DFT results

crystal; symmetry; method; long-wavelength limit of the optical refractive index n_∞; electronic contribution to the dielectric constant; RI at 589 nm; double refraction at long wavelengths; birefringence at 589 nm; E_onset (direct absorption, α = 1/μm) [eV]
C₈H₈N₂O₄; No. 2; r²SCAN+rVV10 shifted to the HSE06 gap; 1.88; 3.52; 2.02; 0.712; 0.996; 3.02